Simulation summary

| Formula | Space group | System | Method | Remark | Result |
|---|---|---|---|---|---|
| NdHg(100)/KF(100) stack | - | - | r2SCAN+rVV10 with HSE06 band edges | this method failed a lab check: a barrier's change between two metals on one substrate; 4f levels left out | n-type Schottky barrier height 0.447 eV; p-type Schottky barrier height 7.95 eV |
| orthorhombic BeGeN2 | Pna21, #33 | - | r²SCAN | - | atomic volume 9.2 Å³/atom |
| monoclinic InSbS4 | P2/m, #10 | conduction electrons | HSE06 + SOC | - | maximum S²σ/τ at 300 K 5.7 ×10¹⁰ W/(m K² s); maximum S²σ/τ at 600 K 16 ×10¹⁰ W/(m K² s); maximum S²σ/τ at 900 K 32 ×10¹⁰ W/(m K² s) |
| rhombohedral manganese(II) carbodiimide (MnCN2) | R-3m, #166 | - | MS2 | - | largest atomic spin magnetic moment 4.411 μ_B |